Rh₂SnGe [Pmmn, orthorhombic] by r2SCAN => Re(ε) at 633 nm -3.2, ε″(633 nm) 18